trigonal AgTaWO6 (No. 163) by r2SCAN meta-GGA -> EFG V_zz (Ag) 1.07 ×10²¹ V/m², asymmetry parameter of the electric field gradient at Ag 0.00, EFG V_zz (Ta) 4.61 ×10²¹ V/m², asymmetry parameter of the electric field gradient at Ta 0.00, magnitude of the Ta quadrupole coupling constant 353 MHz, highest NQR transition frequency for Ta 75.7 MHz
trigonal RaRe2O8 (No. 164) by r2SCAN+rVV10 -> EFG V_zz (Ra) 17.1 ×10²¹ V/m², asymmetry parameter of the electric field gradient at Ra 0.00, EFG V_zz (Re) 8.28 ×10²¹ V/m², asymmetry parameter of the electric field gradient at Re 0.00, magnitude of the Re quadrupole coupling constant 388 MHz, highest NQR transition frequency for Re 117 MHz
orthorhombic MnPdS4 (No. 74) by r2SCAN meta-GGA -> EFG V_zz (Mn) -0.92 ×10²¹ V/m², asymmetry parameter of the electric field gradient at Mn 0.80, magnitude of the Mn quadrupole coupling constant 7.34 MHz, highest NQR transition frequency for Mn 2.00 MHz
monoclinic CaGaAl (No. 12) by r2SCAN meta-GGA -> EFG V_zz (Ca) 0.89 ×10²¹ V/m², asymmetry parameter of the electric field gradient at Ca 0.24, magnitude of the Ca quadrupole coupling constant 0.877 MHz, highest NQR transition frequency for Ca 0.187 MHz, EFG V_zz (Ga) 2.53 ×10²¹ V/m², asymmetry parameter of the electric field gradient at Ga 0.61
Mn2TaAl (P4/mmm) by r2SCAN meta-GGA -> EFG V_zz (Mn) -3.35 ×10²¹ V/m², asymmetry parameter of the electric field gradient at Mn 0.78, magnitude of the Mn quadrupole coupling constant 26.7 MHz, highest NQR transition frequency for Mn 7.32 MHz, EFG V_zz (Ta) -7.92 ×10²¹ V/m², asymmetry parameter of the electric field gradient at Ta 0.00
orthorhombic Sc2ZrCu4Ge4 (No. 71) by r2SCAN meta-GGA -> EFG V_zz (Sc) 1.26 ×10²¹ V/m², asymmetry parameter of the electric field gradient at Sc 0.07, magnitude of the Sc quadrupole coupling constant 6.70 MHz, highest NQR transition frequency for Sc 1.44 MHz, EFG V_zz (Zr) 2.71 ×10²¹ V/m², asymmetry parameter of the electric field gradient at Zr 0.30
trigonal Sr3Au2Zn2P4 (No. 164) by r2SCAN meta-GGA -> EFG V_zz (Zn) -1.52 ×10²¹ V/m², asymmetry parameter of the electric field gradient at Zn 0.00, magnitude of the Zn quadrupole coupling constant 4.48 MHz, highest NQR transition frequency for Zn 1.35 MHz
orthorhombic CaRhBi (No. 62) by r2SCAN meta-GGA -> EFG V_zz (Ca) 0.23 ×10²¹ V/m², asymmetry parameter of the electric field gradient at Ca 0.23, magnitude of the Ca quadrupole coupling constant 0.231 MHz, highest NQR transition frequency for Ca 0.049 MHz, EFG V_zz (Rh) 6.35 ×10²¹ V/m², asymmetry parameter of the electric field gradient at Rh 0.15
orthorhombic AgCu2PS4 (No. 31) by r2SCAN meta-GGA -> EFG V_zz (Ag) 4.09 ×10²¹ V/m², asymmetry parameter of the electric field gradient at Ag 0.18, EFG V_zz (Cu) 2.32 ×10²¹ V/m², asymmetry parameter of the electric field gradient at Cu 0.80, magnitude of the Cu quadrupole coupling constant 12.4 MHz, highest NQR transition frequency for Cu 6.81 MHz
SrMgCu2Ge2 (P-3m1) by r2SCAN meta-GGA -> EFG V_zz (Ge) 7.97 ×10²¹ V/m², asymmetry parameter of the electric field gradient at Ge 0.00, magnitude of the Ge quadrupole coupling constant 37.7 MHz, highest NQR transition frequency for Ge 6.29 MHz
orthorhombic Ca2BiVO6 (No. 36) by r2SCAN meta-GGA -> EFG V_zz (Ca) -2.96 ×10²¹ V/m², asymmetry parameter of the electric field gradient at Ca 0.90, magnitude of the Ca quadrupole coupling constant 2.92 MHz, highest NQR transition frequency for Ca 0.572 MHz, EFG V_zz (Bi) -31.0 ×10²¹ V/m², asymmetry parameter of the electric field gradient at Bi 0.25
monoclinic Pd8SbTe2 (No. 12) by r2SCAN meta-GGA -> EFG V_zz (Sb) 12.5 ×10²¹ V/m², asymmetry parameter of the electric field gradient at Sb 0.62, magnitude of the Sb quadrupole coupling constant 164 MHz, highest NQR transition frequency for Sb 46.1 MHz, EFG V_zz (Te) 5.17 ×10²¹ V/m², asymmetry parameter of the electric field gradient at Te 0.86
Hf3PSe3 (I4132) by r2SCAN meta-GGA -> EFG V_zz (Se) 8.92 ×10²¹ V/m², asymmetry parameter of the electric field gradient at Se 0.01
monoclinic LaNi3CuZn (No. 10) by r2SCAN meta-GGA -> EFG V_zz (La) 8.31 ×10²¹ V/m², asymmetry parameter of the electric field gradient at La 0.51, magnitude of the La quadrupole coupling constant 41.4 MHz, highest NQR transition frequency for La 8.64 MHz, EFG V_zz (Cu) 5.45 ×10²¹ V/m², asymmetry parameter of the electric field gradient at Cu 0.60
hexagonal Rb6ZnS4 (No. 186) by r2SCAN+rVV10 -> EFG V_zz (Zn) 0.135 ×10²¹ V/m², asymmetry parameter of the electric field gradient at Zn 0.00, magnitude of the Zn quadrupole coupling constant 0.398 MHz, highest NQR transition frequency for Zn 0.119 MHz
triclinic PdS2Cl6 (No. 2) by r2SCAN+rVV10 -> EFG V_zz (S) -29.7 ×10²¹ V/m², asymmetry parameter of the electric field gradient at S 0.39, magnitude of the S quadrupole coupling constant 49.8 MHz, highest NQR transition frequency for S 25.5 MHz